Calculated properties

Crystal  Space group  Functional  Result
C₁₅H₁₆F₃NO₄  P1̄  r2SCAN+rVV10  theoretical energy gap 2.72 eV
Nb₂Hf₂SeS₃Te₄  P1  rVV10  HfNbSe₂Te₂–HfNbS₂Te₂ mixing energy (Cm endmembers as reference) 4.907 meV atom⁻¹